DD-RSH-CAM with spin-orbit coupling predicts that CsGe2Br5 (P1) has a calculated minimum direct energy gap less the fundamental gap with the dielectric-dependent range-separated hybrid DD-RSH-CAM of 0.01 eV. DD-RSH-CAM with spin-orbit coupling gives cubic Ga2MgS4 (Fd-3m) a calculated minimum direct energy gap less the fundamental gap with the dielectric-dependent range-separated hybrid DD-RSH-CAM of 0.00 eV. DD-RSH-CAM with spin-orbit coupling gives Rb2Se2O5 (P1) a calculated minimum direct energy gap less the fundamental gap with the dielectric-dependent range-separated hybrid DD-RSH-CAM of 0.09 eV. DD-RSH-CAM with spin-orbit coupling gives orthorhombic Y2BaSe4 (Pnma) a calculated minimum direct energy gap less the fundamental gap with the dielectric-dependent range-separated hybrid DD-RSH-CAM of 0.00 eV. DD-RSH-CAM with spin-orbit coupling predicts that rhombohedral Ga2HgSe2 (R-3m) has a calculated minimum direct energy gap less the fundamental gap with the dielectric-dependent range-separated hybrid DD-RSH-CAM of 0.12 eV. DD-RSH-CAM with spin-orbit coupling gives monoclinic AgC2O2 (P21/c) a calculated minimum direct energy gap less the fundamental gap with the dielectric-dependent range-separated hybrid DD-RSH-CAM of 0.05 eV. DD-RSH-CAM with spin-orbit coupling predicts that catangasite (TaGa3Ca3Si2O14) has a calculated minimum direct energy gap less the fundamental gap with the dielectric-dependent range-separated hybrid DD-RSH-CAM of 0.12 eV. DD-RSH-CAM with spin-orbit coupling gives Bi2Mg4O9 (P-3c1) a calculated minimum direct energy gap less the fundamental gap with the dielectric-dependent range-separated hybrid DD-RSH-CAM of 0.00 eV. DD-RSH-CAM with spin-orbit coupling predicts that trigonal Bi2O3 (P3121) has a calculated minimum direct energy gap less the fundamental gap with the dielectric-dependent range-separated hybrid DD-RSH-CAM of 0.14 eV.